Simulation summary

Task: estimate the r2SCAN meta-GGA result for ZnAg4Ba5 [No. 123].
Answer: shear modulus 12.4 GPa, Young's modulus 31.8 GPa, Poisson ratio 0.29, density 5.79 g/cm³, hydrostatic bulk modulus 25.1 GPa and universal anisotropy index 0.00

Task: estimate the r²SCAN+DMFT at 600 K with a fixed double counting, paramagnetic result for Pr5Co19B6 [P6/mmm] (remark: 4f levels left out; 4f moments left out).
Answer: paramagnet's gap by DMFT 0.0 eV, instantaneous local moment by DMFT 1.607 μB and lasting local moment by DMFT 0.91 μB

Task: estimate the HSE06 hybrid DFT result for MgAg2GeS4 [No. 31].
Answer: computed band gap 2.21 eV

Q: What does r2SCAN meta-GGA give for Sc3Ir2In [P4/mmm]?
A: The states at the Fermi level is 0.33 per eV per atom.

Q: What does r²SCAN+rVV10 give for MgLa2Sb4 [No. 115]?
A: The unscreened plasma energy of free electrons is 3.65 eV, the least unscreened plasma energy over polarisations is 0.57 eV, the lowest plasmon is 13.84 eV, the sunlight absorbed by an opaque piece is 52 %, the daylight through a 10 nm film is 36 % and the width of hyperbolic range is 0.94 eV.

Q: What does r2SCAN meta-GGA give for Ba5B4O10F2 [No. 15] (at 300 K)?
A: The frequency below which heat is carried (50%) is 37 cm-1.

Q: What does r²SCAN+rVV10 give for Fm-3m Rh(111) on Fd-3m LaPt2(111)?
A: The work of separation is 4.01 J/m², the shortest distance across is 2.36 Å and the contact potential is 1.72 eV.

Q: What does GGA-PBEsol give for SrLiAs [No. 129]?
A: The bulk modulus is 43 GPa.

Q: What does r2SCAN meta-GGA give for Ga4Ir2CoLa [No. 166]?
A: The states at Fermi level with spin-orbit coupling is 0.45 per eV per atom.

Q: What does r²SCAN+rVV10 give for a-In0.81Ga0.19O1.5 (remark: a learned potential made the glass)?
A: The Cahill-Pohl minimum thermal conductivity at 300 K is 0.90 W/(m K), the Cahill-Pohl minimum thermal conductivity at high temperature is 1.0 W/(m K), the longitudinal speed of sound is 4.95 km/s and the transverse speed of sound is 2.47 km/s.

Task: estimate the GGA-PBEsol result for InAsO4 [No. 20] (remark: doubtful: it relaxed to a cell whose proportions differ from the given one's by over 8%).
Answer: formation energy -1.35 eV/atom
In the lab, InAsO4 (phase not stated) shows a formation enthalpy of -233.8 kcal/mol, or -1.69 eV/atom (298 K).

Task: estimate the r²SCAN+rVV10 result for NbSnTe2 [No. 187].
Answer: mean interband ε2 from 800 to 2500 nm 15